AuFeMn2N [P4/mmm] by r²SCAN + SOC => spin part of the magnetisation 1.83 T